First-principles data

Crystal & Symmetry & Case & Method & Remark & Highest stable charge state q_max [e] & Most negative stable charge state [e] \\
\hline
wurtzite gallium(III) nitride & - & Si–vacancy complex (Si_Ga–V_Ga) & DFT-HSE06 & shallow levels aren't counted & 1 & -2 \\
4H-SiC & P63mc & vacancy of C next to a vacancy of Si & DFT-HSE06 & shallow levels aren't counted & 1 & -3 \\